Simulation summary

Crystal, Space group, Functional, Result
monoclinic KAlSi3O8, "C2, monoclinic", r2SCAN0, cell volume V (Z = 4) 722.3 Å³
LaAc3Fe4O12, P42/nmc, HSE06 hybrid DFT, volume of the conventional unit cell (40 atoms) 500.8 Å³
tetragonal NbAu, "P4/mmm, tetragonal", LAK, cell volume V 36.39 Å³; number of formula units Z 1; volume per atom 18.19 Å³
hexagonal cobalt ditelluride (CoTe2), "P6_3/mmc, hexagonal", DFT-LDA, volume of the unit cell 130.7 Å³; number of atoms in the cell 6
rhombohedral Sn3Te4, "R-3m, rhombohedral", r2SCANh, "volume of the conventional unit cell (hexagonal axes, Z = 3) 684.8 Å³"
monoclinic Cu2CdSiSeTe3, "Cm, monoclinic", r2SCAN meta-GGA, unit cell volume 424.5 Å³; number of formula units Z 2; volume per atom 26.53 Å³
triclinic CuMg2TeO6, "P1, triclinic", r2SCAN meta-GGA, cell volume V (Z = 1) 107.0 Å³
orthorhombic Sc3Cu4Si4, "Immm, orthorhombic", GAM, volume of the unit cell (22 atoms) 316.4 Å³
4H-PbI2, P63mc, rev-vdW-DF2, conventional cell volume 255.2 Å³; number of atoms in the cell 6
PuRh2, Fd-3m, GGA-PBEsol, unit cell volume 406.9 Å³; number of atoms in the cell 24
monoclinic YInN2, "P2_1/m, monoclinic", r2SCAN meta-GGA, unit cell volume (16 atoms) 219.5 Å³; volume per atom 13.72 Å³
cubic CsPN2, "Fd-3m, cubic", DFT-LDA, volume of the unit cell 428.0 Å³; number of formula units Z 8